First-principles data

At the AMSET without the carriers' screening of phonons (r2SCAN's bands fitted to HSE06's, with spin-orbit coupling) level, Y3InTe6 (Cmc2_1, No. 36) (temperature: 900, bands: hse06, carriers: holes, doping: 19) shows an AMSET thermopower at 900 K for 10¹⁹ cm⁻³ hole doping of 429 μV/K, a maximum p-type power factor at 900 K from AMSET of 7.3 μW/(cm K²), a doping-optimised p-type AMSET power factor along the most favourable axis at 900 K of 11.6 μW/(cm K²), a thermoelectric power factor (PF) anisotropy ratio, best/worst axis, with hole doping optimized for the best axis (AMSET, T = 900 K) of 2.6 and a peak p-type ZT at 900 K with an assumed lattice thermal conductivity of 0.53.